Compound  Space group  Method  Remark  net magnetization [μB/atom]
MoEuO4Cl  P-1, no. 2  DFT-r2SCAN  the magnetic order is undecided  0.86